First-principles data

Y2MnNi3Ga4 (space group P-4m2) was studied in r2SCAN with spin–orbit coupling, where its magnetocrystalline anisotropy energy equals 0.054 meV per magnetic atom.
Within r2SCAN with spin–orbit coupling, Hf3NbFe8 (space group R3m) is found to have a magnetocrystalline anisotropy energy of 0.038 meV per magnetic atom, a hardness parameter κ of 0.60, a theoretical maximum energy product of 202 kJ/m³ and a spin part of the magnetisation of 1.01 T.
Co2Ni2Rh (space group C2/m) was studied in r2SCAN with spin–orbit coupling, where its magnetocrystalline anisotropy energy equals 0.024 meV per magnetic atom, its μ₀H_a equals 0.52 T, its hardness parameter κ equals 0.45, its theoretical maximum energy product equals 314 kJ/m³ and its spin part of the magnetisation equals 1.28 T.